K3ScV2O8 in P-3m1, #164 by r²SCAN => ΔEf -2.79 eV/atom
TbTi2Ga4 in I4/mmm, #139 by r²SCAN => ΔEf -0.61 eV/atom
Sn4S7Se in R3m by PET-OMat-S (machine-learned potential) => ΔEf -0.38 eV/atom
MgCd3Te4 in P3m1 by PET-OMat-S (machine-learned potential) => ΔEf -0.57 eV/atom
ordered CuIn0.5Al0.5Se2 in I-4, #82 by HSEsol => ΔEf -0.70 eV/atom
Pd3Au2Al in Cmmm, #65 by r²SCAN => ΔEf -0.47 eV/atom
UBiTe in P4/nmm, #129 by r²SCAN => ΔEf -0.85 eV/atom
Zn4VPN6 in Cm, #8 by r²SCAN => ΔEf -0.57 eV/atom